Simulation summary

SnGe3O8 (No. 71) | DFT (r2SCAN) | average linear thermal expansion coefficient at 300 K: 5.8 ppm/K | mean coefficient of linear thermal expansion from 300 to 1000 K: 7.4 ppm/K | full-QHA average linear expansion coefficient α at 300 K: 6.0 ppm/K | mode-averaged Grüneisen parameter ⟨γ⟩ at T = 300 K: 1.32 | thermal pressure coefficient at 300 K: 3.8 MPa/K | zero-point lattice expansion ΔV/V: 0.76 % of volume
BeGePAs (Cc) | TPSS | electron band mass: 0.33 m_e
TiMo3B4 (Pmm2) | hybrid DFT (HSE06) | DOS within ~0.2 eV of EF: 0.280 states/eV per atom | Hill shear modulus: 227.4 GPa | Young's modulus E in the Hill approximation: 549.5 GPa | VRH Poisson's ratio: 0.208 | longitudinal wave speed cL in a polycrystal: 8.915 km s⁻¹ | polycrystalline shear wave velocity: 5.410 km s⁻¹
PdTe2 (palladium ditelluride) (No. 12) | r²SCAN+rVV10 | average net Bader charge per Pd atom: -0.16 e | average net Bader charge per Te atom: 0.08 e
Sc5NS4 (No. 139) | DFT (r2SCAN) | (ρλ)_max (worst transport axis): 33.9 ×10⁻¹⁶ Ω m²
a-(In2O3)0.446(Al2O3)0.207(WO3)0.198(ZnO)0.149 | r²SCAN+rVV10 (remark: a learned potential made the glass) | density (d): 6.052 g cm⁻³ | Young's modulus E: 97.887 GPa | mean coordination of the cations: 5.250 | bond length averaged over all bonds: 2.031 angstrom | per-atom formation energy: -2.189 eV atom⁻¹
BeTe (F-43m) | r²SCAN shifted to the HSE06 gap + spin-orbit coupling | optical absorption coefficient for vertical transitions at a wavelength of 589 nm: 0.00 per μm | theoretical maximum power conversion efficiency of a 0.5 μm thick solar cell from direct absorption: 0.0 %
RaRe2O8 (P-3m1) | r²SCAN+rVV10 | mean Bader atomic volume of radium: 31.1 Å³ | mean Bader atomic volume of rhenium: 11.4 Å³ | mean Bader atomic volume of oxygen: 18.2 Å³
P-3m1 Ta2C(0001) on Pnma BaSi2O5(100) | r²SCAN+rVV10 (remark: this method failed a lab check: work of separation) | work of separation: 0.30 J m-2
Sc3Cu2Au (No. 164) | DFT (r2SCAN) | (ρλ)_max (worst transport axis): 13.1 ×10⁻¹⁶ Ω m²
ZnSnAsP (No. 160), electron transport | r²SCAN + spin-orbit coupling (remark: The undoped crystal's own electrons and holes change the coefficient by 10 μV/K or more up to 10¹⁸ per cm³ at 600 K and up to 10¹⁹ at 900 K, and the second set's often at heavier doping and lower temperature too. Those values hang on the gap, and on giving electrons and holes the same relaxation time. r2SCAN usually makes a gap too narrow. HSE06 gives these bands a gap of 0.57 eV) | thermoelectric power (TEP) at 900 K with doping of 1e+18 per cubic centimetre: -149 uV/K | thermoelectric power (TEP) at 900 K with doping of 1e+19 per cubic centimetre: -237 uV/K | thermoelectric power (TEP) at 900 K with doping of 1e+20 per cubic centimetre: -186 uV/K
Cd3Ga3As3SeS2 (No. 8) | DFT (r2SCAN) | theoretical density: 5.179 g cm⁻³ | mean nearest-neighbor separation: 2.440 angstrom | unit-cell edge length a: 7.052 angstrom | cell length b: 12.21 angstrom | c-axis lattice parameter: 7.200 angstrom | lattice parameter β (conventional cell): 109.0 deg